Hf2N2O [C2/m, #12] was studied in MACE-MPA-0 (machine-learned potential), where its volume of the unit cell equals 358.7 Å³ and its number of formula units Z equals 6. CaYH4 [P4/mmm] was studied in r²SCAN, where its cell volume V equals 73.92 Å³ and its number of formula units Z equals 1. Pt8Sb [I4/mmm, #139] was studied in GGA-PBEsol, where its unit cell volume equals 279.7 Å³ and its number of formula units Z equals 2. Cu2In2SiGeSe8 [C2, #5] was studied in r²SCAN, where its conventional cell volume equals 713.1 Å³ and its number of formula units Z equals 2. Within GGA-PBEsol, Ga5N2P2Sb [I-4m2, #119] is found to have a conventional cell volume (20 atoms) of 352.2 Å³. Within r2SCAN+U, SrCuF4 [I4/mcm, #140] is found to have a unit cell volume of 338.9 Å³ and a number of formula units Z of 4. AgCuSe [Cmcm] was studied in r²SCAN, where its volume of the conventional unit cell (Z = 4) equals 251.2 Å³ and its volume per atom equals 20.93 Å³. Within r2SCAN+U, MnTcO3 [R3c, #161] is found to have a volume of the unit cell (hexagonal axes, 30 atoms) of 331.8 Å³. Within optB88-vdW, AuCu3-type LuPt3 is found to have a volume of the unit cell (Z = 1) of 68.01 Å³ and a volume per atom of 17.00 Å³. Within GGA-PBEsol, AuAg5 [P4/mmm, #123] is found to have a conventional cell volume of 100.1 Å³, a number of formula units Z of 1 and a volume per atom of 16.68 Å³. Pt3Pd2Ni2 [R3m] was studied in MACE-MPA-0 (machine-learned potential), where its cell volume (hexagonal axes, Z = 3) equals 304.0 Å³. Zr2CuSn [P4/mmm, #123] was studied in LAK, where its unit-cell volume (Z = 1) equals 82.64 Å³. Within GGA-PBEsol, CuGe2As3 [Cc] is found to have a unit cell volume (24 atoms) of 527.1 Å³ and a volume per atom of 21.96 Å³. Hf2S [P63/mmc, #194] was studied in r2SCAN+SOC, where its unit cell volume equals 116.0 Å³ and its number of atoms in the cell equals 6. ZrSi3O8 [P2/m, #10] was studied in DFT-LDA, where its cell volume (12 atoms) equals 106.3 Å³ and its volume per atom equals 8.859 Å³. V4Mo4Cr [I4/mmm] was studied in r²SCAN, where its volume of the conventional unit cell equals 252.7 Å³ and its number of formula units Z equals 2. Within r2SCAN+SOC, VCuAl [P4/nmm] is found to have a volume of the conventional unit cell of 79.33 Å³ and a number of atoms in the cell of 6. Sc3Ti5N8 [R-3m, #166] was studied in PET-OMat-S (machine-learned potential), where its unit cell volume (hexagonal axes) equals 490.5 Å³ and its number of formula units Z equals 3. Fe3CuSb4Te4 [Pm, #6] was studied in HISS (remark: not the ground state; doubtful), where its conventional cell volume equals 355.7 Å³ and its number of formula units Z equals 1. Within DFT-LDA, GeS [Cmcm, #63] is found to have a conventional cell volume of 147.6 Å³ and a number of atoms in the cell of 8. Within r2SCAN+rVV10, Al3AsSe3 [Cm, #8] is found to have a unit-cell volume of 338.4 Å³, a number of formula units Z of 2 and a volume per atom of 24.17 Å³. ScAl7C32N16H32Br24 [C2, #5] was studied in r2SCAN+D4, where its volume of the unit cell (Z = 2) equals 3483 Å³. Within r2SCAN+U, CaFeZrNbO7 [C2/c] is found to have a unit cell volume of 1057 Å³ and a number of atoms in the cell of 88. C10H8BrS8 [C2/c, #15] was studied in r2SCAN+rVV10, where its cell volume equals 1498 Å³, its number of formula units Z equals 4 and its volume per atom equals 13.87 Å³. MnFe [P-3m1, #164] was studied in MEAM (force field), where its unit-cell volume (Z = 3) equals 71.90 Å³. CsRbOs4O12 [I-4m2, #119] was studied in MACE-MPA-0 (machine-learned potential) (remark: doubtful), where its cell volume V equals 541.1 Å³ and its number of formula units Z equals 2. Within r²SCAN, Ba2AuAs [Fm-3m, #225] is found to have a cell volume V (16 atoms) of 507.9 Å³. Ir7MoN16 [P1, #1] was studied in r²SCAN, where its cell volume equals 222.2 Å³ and its number of atoms in the cell equals 24. CsPbSb [P3m1] was studied in HSEsol, where its cell volume (3 atoms) equals 124.0 Å³. Within PET-OMAD-S (machine-learned potential), MgCdZnTe3 [R3m, #160] is found to have a unit cell volume (hexagonal axes, Z = 3) of 572.8 Å³ and a volume per atom of 31.82 Å³. 3R-MoS2 [R3m, #160] was studied in r2SCAN+D3(BJ), where its unit cell volume (hexagonal axes, Z = 3) equals 160.6 Å³ and its volume per atom equals 17.84 Å³. 3R-CuInO2 was studied in PET-OMat-S (machine-learned potential), where its volume of the conventional unit cell (hexagonal axes, Z = 3) equals 170.8 Å³.